Simulation summary

With PET-OMat-S (machine-learned potential), we obtain for monoclinic CdZnBaCs2S4 (space group Cm) an E_f of -1.19 eV atom⁻¹.

With r²SCAN+rVV10 with HSE06 band edges, we obtain for MgSc2S4(110) on rhombohedral LaAlO3(11-20) a VBO (film relative to the substrate) of 1.70 eV and a CBO (film relative to the substrate) of -0.94 eV.

With r2SCAN meta-GGA, we obtain for CuHg3Se4 (space group I-42m) a mean atomic volume of 26.8 Å³ per atom.

With r2SCAN meta-GGA, we obtain for Ir3Zn8 (space group C2/m) an Ir 5d PDOS at EF (states/eV/Ir atom) of 0.32 and a Zn 3d PDOS at EF (states/eV/Zn atom) of 0.009.